Simulation summary

rhombohedral Ti₂CAs [R3m, rhombohedral] by DFT-PBEsol => resistivity times mean free path, ρλ (mean over directions) 10.17 10⁻¹⁶ Ω m², resistivity times mean free path, ρλ (in the basal plane) 11.13 10⁻¹⁶ Ω m², resistivity times mean free path, ρλ (along c) 8.671 10⁻¹⁶ Ω m², Poisson's ratio (Hill average) 0.307, longitudinal speed of sound in a polycrystal 6.925 km/s, transverse speed of sound in a polycrystal 3.658 km/s